{"compound": "CrO12Pt5", "space_group": "P2/m, no. 10", "method": "r²SCAN", "volume of the conventional unit cell (Z = 1) [Å³]": 287.1}
{"compound": "ScTiAuGa", "space_group": "P4mm", "method": "r²SCAN", "unit cell volume [Å³]": 69.80, "number of formula units Z": 1}